## AuAsTe (Pca21)
r2SCAN + SOC results
remark: The undoped crystal's own electrons and holes change the coefficient by 10 μV/K or more up to 10¹⁸ per cm³ at 600 K and up to 10¹⁹ at 900 K, and the second set's often at heavier doping and lower temperature too. Those values, of which some even have their sign reversed, hang on the gap, and on giving electrons and holes the same relaxation time. r2SCAN usually makes a gap too narrow. HSE06 gives these bands a gap of 0.72 eV
Sa (undoped, 300 K): 31 μV/K
Sa (undoped, 600 K): 65 μV/K
Sa (undoped, 900 K): 71 μV/K
intrinsic Seebeck coefficient along the b axis at 300 K: -84 μV/K
intrinsic Seebeck coefficient along the b axis at 600 K: -126 μV/K
intrinsic Seebeck coefficient along the b axis at 900 K: -132 μV/K

## AgBiSnS3 (P21/m)
r2SCAN + SOC results
remark: The undoped crystal's own electrons and holes change the coefficient by 10 μV/K or more up to 10¹⁸ per cm³ at 900 K, and the second set's often at heavier doping and lower temperature too. Those values hang on the gap, and on giving electrons and holes the same relaxation time. r2SCAN usually makes a gap too narrow. HSE06 gives these bands a gap of 1.23 eV
Seebeck coefficient S of the undoped material at 600 K: -41 μV/K
Seebeck coefficient S of the undoped material at 900 K: -82 μV/K

## BaSe2 (C2/c, #15)
r2SCAN + SOC results
remark: The undoped crystal's own electrons and holes change the coefficient by 10 μV/K or more up to 10¹⁹ per cm³ at 900 K, and the second set's often at heavier doping and lower temperature too. Those values, of which some even have their sign reversed, hang on the gap, and on giving electrons and holes the same relaxation time. r2SCAN usually makes a gap too narrow. HSE06 gives these bands a gap of 1.58 eV
thermoelectric power of the undoped crystal along its lowest-resistivity direction at 600 K: -790 μV/K
thermoelectric power of the undoped crystal along its lowest-resistivity direction at 900 K: -585 μV/K
Seebeck coeff. (intrinsic, 2nd most conductive direction, 600 K): -636 μV/K
Seebeck coeff. (intrinsic, 2nd most conductive direction, 900 K): -462 μV/K

## HfZr2Ni3PdAs4 (Pm, #6)
HSE06 + SOC results
Seebeck coefficient S of the undoped material at 300 K: 6 μV/K
Seebeck coefficient S of the undoped material at 600 K: 4 μV/K
Seebeck coefficient S of the undoped material at 900 K: 0 μV/K

## RhSb3 (Im-3, #204)
r2SCAN + SOC results
remark: The undoped crystal's own electrons and holes change the coefficient by 10 μV/K or more up to 10¹⁸ per cm³ at 300 K, up to 10¹⁹ at 600 K and up to 10¹⁹ at 900 K, and the second set's often at heavier doping and lower temperature too. Those values hang on the gap, and on giving electrons and holes the same relaxation time. HSE06 gives these bands a gap of 0.09 eV
Seebeck coefficient S of the undoped material at 300 K: 24 μV/K
Seebeck coefficient S of the undoped material at 600 K: 34 μV/K
Seebeck coefficient S of the undoped material at 900 K: 35 μV/K

## ordered Sn0.5Ge0.5Te (R-3m, #166)
HSE06 + SOC results
Seebeck coefficient S of the undoped material at 300 K: 110 μV/K
Seebeck coefficient S of the undoped material at 600 K: 91 μV/K
Seebeck coefficient S of the undoped material at 900 K: 53 μV/K

## LaWN3 (R3c, #161)
r2SCAN + SOC results
remark: The undoped crystal's own electrons and holes change the coefficient by 10 μV/K or more up to 10¹⁸ per cm³ at 900 K, and the second set's often at heavier doping and lower temperature too. Those values hang on the gap, and on giving electrons and holes the same relaxation time. r2SCAN usually makes a gap too narrow. HSE06 gives these bands a gap of 1.91 eV
Sa (undoped, 900 K): -162 μV/K
thermoelectric power of the undoped crystal parallel to the c axis at 900 K: -217 μV/K

## AgIn2AsS2 (I-4m2)
HSE06 + SOC results
Sa (undoped, 600 K): -431 μV/K
Sa (undoped, 900 K): -284 μV/K
thermoelectric power of the undoped crystal parallel to the c axis at 600 K: -482 μV/K
thermoelectric power of the undoped crystal parallel to the c axis at 900 K: -332 μV/K

## TbS2 (P21/c, #14)
HSE06 hybrid DFT results
thermoelectric power of the undoped crystal along its lowest-resistivity direction at 600 K: 347 μV/K
thermoelectric power of the undoped crystal along its lowest-resistivity direction at 900 K: 264 μV/K
Seebeck coeff. (intrinsic, 2nd most conductive direction, 600 K): -6 μV/K
Seebeck coeff. (intrinsic, 2nd most conductive direction, 900 K): 16 μV/K
intrinsic S at T = 600 K along the principal axis with the smallest σ: -931 μV/K
intrinsic S at T = 900 K along the principal axis with the smallest σ: -664 μV/K

## Dy2CdGe2 (P4/mbm, #127)
HSE06 hybrid DFT results
Sa (undoped, 300 K): 6 μV/K
Sa (undoped, 600 K): 13 μV/K
Sa (undoped, 900 K): 22 μV/K
thermoelectric power of the undoped crystal parallel to the c axis at 300 K: -8 μV/K
thermoelectric power of the undoped crystal parallel to the c axis at 600 K: -15 μV/K
thermoelectric power of the undoped crystal parallel to the c axis at 900 K: -19 μV/K

## CsLuCdTe3 (Cmcm, #63)
HSE06 + SOC results
Sa (undoped, 900 K): -357 μV/K
intrinsic Seebeck coefficient along the b axis at 900 K: 484 μV/K
thermoelectric power of the undoped crystal parallel to the c axis at 900 K: 484 μV/K

## Ag3AsS4 (P-43n, #218)
HSE06 + SOC results
Seebeck coefficient S of the undoped material at 900 K: -458 μV/K

## BaSr2CaSb2O (I4mm, #107)
r2SCAN + SOC results
remark: The undoped crystal's own electrons and holes change the coefficient by 10 μV/K or more up to 10¹⁸ per cm³ at 900 K, and the second set's often at heavier doping and lower temperature too. Those values hang on the gap, and on giving electrons and holes the same relaxation time. r2SCAN usually makes a gap too narrow. HSE06 gives these bands a gap of 1.27 eV
Sa (undoped, 600 K): -141 μV/K
Sa (undoped, 900 K): -142 μV/K
thermoelectric power of the undoped crystal parallel to the c axis at 600 K: -878 μV/K
thermoelectric power of the undoped crystal parallel to the c axis at 900 K: -590 μV/K

## As2Te5 (C2/m, #12)
r2SCAN + SOC results
remark: The undoped crystal's own electrons and holes change the coefficient by 10 μV/K or more up to 10²⁰ per cm³ at 300 K, up to 10²⁰ at 600 K and up to 10²¹ at 900 K, and the second set's often at heavier doping and lower temperature too. Those values, of which some even have their sign reversed, hang on the overlap, and on giving electrons and holes the same relaxation time. r2SCAN can close a real gap. HSE06 gives these bands no gap
intrinsic S at T = 300 K along the principal axis with the smallest σ: 20 μV/K
intrinsic S at T = 600 K along the principal axis with the smallest σ: 35 μV/K
intrinsic S at T = 900 K along the principal axis with the smallest σ: 35 μV/K

## Ca5Mo2N7 (P-1, #2)
r2SCAN + SOC results
remark: The undoped crystal's own electrons and holes change the coefficient by 10 μV/K or more up to 10¹⁸ per cm³ at 900 K, and the second set's often at heavier doping and lower temperature too. Those values hang on the gap, and on giving electrons and holes the same relaxation time. r2SCAN usually makes a gap too narrow. HSE06 gives these bands a gap of 2.20 eV; The holes are so heavy that they may hop rather than move in bands, which the calculation assumes
thermoelectric power of the undoped crystal along its lowest-resistivity direction at 900 K: -146 μV/K
Seebeck coeff. (intrinsic, 2nd most conductive direction, 900 K): -613 μV/K
intrinsic S at T = 900 K along the principal axis with the smallest σ: -511 μV/K

## BaIn2Te4 (Cccm, #66)
HSE06 + SOC results
Seebeck coefficient S of the undoped material at 900 K: -417 μV/K